First-principles data

When BaFe2S3 (Amm2) is calculated with DFT-r2SCAN, the net magnetic moment is 0.00 μB per formula unit.